{"compound": "Li-Ag-Zn compound LiAgZn2", "space_group": "Fm-3m", "method": "HSE06", "formation energy per atom [eV/atom]": -0.2}
{"compound": "Ce2YbPdPt2Sn3", "space_group": "Amm2", "method": "r2SCAN", "formation energy per atom [eV/atom]": -1.0}
{"compound": "PtS2", "space_group": "R-3m", "method": "r2SCAN+rVV10", "formation energy per atom [eV/atom]": -0.4, "measured": "PtS2 (P-3m1): formation enthalpy = -26 kcal/mol (298 K)"}
{"compound": "Th3SbAs3", "space_group": "R3c", "method": "r2SCAN+rVV10", "formation energy per atom [eV/atom]": -1.4}
{"compound": "CaZrSeO6", "space_group": "P312", "method": "HSE06", "formation energy per atom [eV/atom]": -2.2}
{"compound": "Rb2SiH6", "space_group": "Fm-3m", "method": "PET-MAD-S 1.6 (machine-learned potential)", "formation energy per atom [eV/atom]": -0.2}
{"compound": "C12H21NO4", "space_group": "P1", "method": "r2SCAN+rVV10", "formation energy per atom [eV/atom]": -0.3}
{"compound": "Y2MnNi9", "space_group": "P4/mmm", "method": "r2SCAN", "formation energy per atom [eV/atom]": -0.1}
{"compound": "LiY4Mg3", "space_group": "R-3m", "method": "r2SCAN", "formation energy per atom [eV/atom]": 0.0}
{"compound": "Au2CdSiSe3Te", "space_group": "Cm", "method": "r2SCAN", "formation energy per atom [eV/atom]": -0.3}
{"compound": "Bi3SbAs2", "space_group": "Cm", "system": "no spin", "method": "r2SCAN", "formation energy per atom [eV/atom]": 0.0}
{"compound": "Rh-Cu-Ga compound RhCu2Ga", "space_group": "P4/mmm", "method": "SevenNet-0 (machine-learned potential)", "formation energy per atom [eV/atom]": -0.3}
{"compound": "Tm5Ir3", "space_group": "P4/ncc", "method": "r2SCAN", "formation energy per atom [eV/atom]": -1.0}
{"compound": "NpBr3 (neptunium tribromide)", "space_group": "Cmcm", "method": "r2SCAN+rVV10", "formation energy per atom [eV/atom]": -1.9, "measured": "NpBr3 (phase not stated): formation enthalpy = -174 kcal/mol (298 K)"}
{"compound": "Ti-Ru-Ir compound TiRuIr2", "space_group": "P4/mmm", "method": "r2SCAN", "formation energy per atom [eV/atom]": -0.6}
{"compound": "lanthanum hafnium oxide La2HfO4", "space_group": "C2/m", "method": "r2SCAN", "formation energy per atom [eV/atom]": -3.4}
{"compound": "InNbO4 (indium niobate)", "space_group": "P21212", "method": "PBEsol", "formation energy per atom [eV/atom]": -2.2}
{"compound": "V3O5 (trivanadium pentoxide)", "space_group": "P2/c", "method": "r2SCAN+U", "formation energy per atom [eV/atom]": -2.5, "measured": "formation enthalpy = -465 kcal/mol (298 K)"}
{"compound": "GaAl4InP3Sb3", "space_group": "Pm", "method": "PET-MAD-S 1.6 (machine-learned potential)", "formation energy per atom [eV/atom]": -0.4}
{"compound": "Ga-Sn compound Ga2Sn3", "space_group": "R-3c", "method": "r2SCAN", "formation energy per atom [eV/atom]": 0.2}
{"compound": "Hg3Zn5S6Te2", "space_group": "P3m1", "method": "PBEsol", "formation energy per atom [eV/atom]": -0.4}
{"compound": "MgHfF6", "space_group": "Fm-3m", "method": "r2SCAN", "formation energy per atom [eV/atom]": -4.0}
{"compound": "InAl3AsPSb2", "space_group": "Cm", "method": "LAK", "remark": "doubtful: it includes the strain energy of another functional's geometry", "formation energy per atom [eV/atom]": -0.3}
{"compound": "ScInTeSe", "space_group": "R3m", "method": "r2SCAN+rVV10", "formation energy per atom [eV/atom]": -1.2}